When Hf2Nb4SnC2P3 in P-6m2 is calculated with r2SCAN, the density is 8.53 g/cm³, the energy above competing phases is 15 meV/atom, the cohesive energy is 6.55 eV/atom and the states at Fermi level is 0.27 per eV per atom. We ran r2SCAN on SrIn4 in I4/mmm and found that its density is 6.22 g/cm³.